La2NiGaO6 [#12], V_O^0 center (site 2 of 2), 40-atom supercell
functional: HISS
remark: doubtful
net spin moment of the cell: 4 μB

CaCuPtO4 [#74], V_Pt^0 center, 28-atom supercell
functional: WC
remark: doubtful: the moment doesn't fit the electron count, so bands are partly filled on this k-mesh
net spin moment of the cell: 1.168 μB
largest spin moment on one atom: 0.153 μB

InGaAl5P7 [#160], V_P^0 center (site 5 of 7), 42-atom supercell
functional: DFT (LDA)
remark: doubtful
net spin moment of the cell: 0.126 μB
largest spin moment on one atom: 0.008 μB

In7GaP5As3 [P3m1], neutral P vacancy (site 3 of 5), 48-atom cell
functional: DFT (r2SCAN)
remark: doubtful: the moment doesn't fit the electron count, so bands are partly filled on this k-mesh
net spin moment of the cell: 0.875 μB
largest spin moment on one atom: 0.075 μB

KLa2TaO6 [#146], W_Ta center, 1 out of 4
functional: optB88-vdW
net spin moment of the cell: 1 μB
largest spin moment on one atom: 0.535 μB

orthorhombic HgO, As_O center, 1 out of 16
functional: rVV10
net spin moment of the cell: 1 μB
largest spin moment on one atom: 0.280 μB

Ti2OF5 [Imm2], Sc substituting for Ti, 1 in 8
functional: hybrid DFT (HSE06)
net spin moment of the cell: 3 μB

SrCrF5 [#15], F_i^0 center, 28-atom supercell
functional: r²SCAN+rVV10
net spin moment of the cell: 11 μB
largest spin moment on one atom: 2.483 μB

TeO3 [#167], Pt_Te center, 1 out of 8
functional: sX-LDA
net spin moment of the cell: 2 μB

In5Ga3Se8 [P3m1], Zn substituting for In (site 5 of 5), 1 in 15
functional: rVV10
remark: doubtful
net spin moment of the cell: 0.104 μB
largest spin moment on one atom: 0.009 μB

orthorhombic InS, Cr_In center, 1 out of 16
functional: DFT (r2SCAN)
net spin moment of the cell: 3 μB
largest spin moment on one atom: 2.904 μB

Zr6CoCl15 [#229], V_Cl^0 center (site 1 of 2), 44-atom supercell
functional: optB88-vdW
net spin moment of the cell: 0.963 μB
largest spin moment on one atom: 0.360 μB

VZn7 [Fm-3m], neutral Zn-on-V antisite, 32-atom cell
functional: DFT (r2SCAN)
remark: doubtful
net spin moment of the cell: 5.152 μB

KBaCoH6 [#216], H_i^0 center, 36-atom supercell
functional: DFT (r2SCAN)
net spin moment of the cell: 1 μB
largest spin moment on one atom: 0.639 μB

Fe2Pd9Ni [P4/mmm], neutral Ni vacancy, 48-atom cell
functional: r²SCAN+rVV10
remark: doubtful
net spin moment of the cell: 42.24 μB

CsRbNa2Se2 [#99], V_Rb^0 center, 24-atom supercell
functional: DFT-PBEsol
remark: doubtful: the moment doesn't fit the electron count, so bands are partly filled on this k-mesh
net spin moment of the cell: 0.663 μB
largest spin moment on one atom: 0.134 μB